Computed values

NaCu2Ag3Cl6 (C2) was studied in B3PW91 (remark: doubtful: it includes the strain energy of another functional's geometry), where its energy of mixing from CuAgCl2 and NaAgCl2 in the P-4m2 structure equals -1.77 meV/atom.